Q: What does r2SCAN give for Cs3Au2O4 (C2)?
A: The energy offset between the first and second valence bands is 0.02 eV.